Calculated properties

Calculations on the 121Sb Mössbauer spectrum of Ba2LaRh4Sb3 (P-4m2) with DFT-r2SCAN yield a mean IS (vs. InSb) of 1.59 mm/s. Calculations on AmCs2Br6 (P-3m1, trigonal) with r2SCAN+rVV10 yield a calculated direct gap E_g^dir of 0.34 eV and a calculated SOC-corrected band gap of 0.16 eV. Calculations on Sn3PdIrRhLa3 (P-6, hexagonal) with DFT-r2SCAN yield an Im ε_inter at ħω = 3 eV of 15 and an Im ε_inter at ħω = 5 eV of 9.5. Calculations on Sn2O4C (P2_12_12_1, orthorhombic) with DFT-r2SCAN yield an electron effective mass for density of states calculations of 5.2 m_0, a CB effective density of states at room temperature of 3e+20 per cm³, an energy offset of the second conduction band from the first of 0.00 eV, an effective mass of holes of 4.9 m_0, a hole DOS mass m_dh of 6.1 m_0 and a N_V (300 K) of 3.7e+20 per cm³.